Computed values

[HSE03] TiHf₂NbO₈ (space group C2/m) (remark: another spin order may be lower): magnetic moment per formula unit = 1.00 μB
[r2SCAN] AgUS₃ (space group C2/m): total spin moment = 0.00 μB/formula unit
[r2SCAN] CsTaTe₃ (space group P6₃/mmc): magnetic moment = 0.00 μB/formula unit
[PBEsol] Ti4CoHg3 (space group P4/mmm) (remark: doubtful: it relaxed to a cell whose proportions differ from the given one's by over 8%; another spin order may be lower): magnetic moment = 1.36 μB per formula unit
[PBEsol] CrRu₄Ga₃ (space group I4/mmm) (remark: the magnetic order is undecided): total magnetic moment per formula unit = 0.94 μB
[HSE06] Mg₂Pt₉Ir (space group P4/mmm) (remark: doubtful): total spin moment per formula unit = 3.90 μB
[PBEsol] Na₃Zr₁₂C₈O₈ (space group R3̄m): magnetic moment = 0.00 μB/formula unit
[PBE] TaRu₃Si (space group Cmcm): net moment per formula unit = 0.00 μB
[r2SCAN] KMnGe (space group P4/nmm): net moment per formula unit = 4.00 μB
[r²SCAN+rVV10] Mg3ZnSe4 (space group P-43m): net magnetic moment = 0.00 μB/formula unit
[r2SCAN] Sr₇CaCr₈O₃₂ (space group P1): magnetic moment per formula unit = 0.00 μB
[r2SCAN] Hf₂TiFe₃ (space group P4/mmm): net moment = 0.22 μB/formula unit
[r2SCAN] manganese phosphide (space group P4/nmm): total magnetic moment = 0.00 μB/formula unit
[r²SCAN+rVV10] Mg₂TeSe (space group R3m): magnetic moment per formula unit = 0.00 μB
[r2SCAN] Pd₁₃Ag₃ (space group Amm2): total spin moment = 3.46 μB/formula unit
[r²SCAN+rVV10] TlNbOBr₄ (space group C2): total magnetic moment = 0.00 μB per formula unit